Formula & Space group & System & Method & Result \\
\hline
ordered Ba$_{0.5}$Ca$_{0.5}$Te & P6$_3$/mmc & - & r2SCAN+rVV10 & K/μ 1.75; longitudinal elastic wave velocity (v$_l$) 3.62 km/s; transverse speed of sound 2.06 km/s; average speed of sound 2.29 km/s; Debye temp. 205 K; minimum lattice thermal conductivity 0.39 W/(m·K) \\
alpha-NbPd$_3$ & - & - & PBEsol & electronic density of states near the Fermi level (within about 0.2 eV) 0.467 states/eV per atom; average v$_F$ 4.570 10⁵ m/s \\
K2CeNpTe4 & P2/m & - & r2SCAN+rVV10 & E_above_hull 0.0 meV per atom; cohesive energy per atom 4.19 eV per atom; density ρ 5.38 g/cm^3; E$_{form}$ (SOC) -1.502 eV per atom \\
PbZnSeTe & - & two-dimensional structure, two layers, turned 180°, Se over a hollow & HSE06+D3 & calculated E$_g$ (direct) 1.739 eV; adhesion energy between the two layers 0.203 J/m^2 \\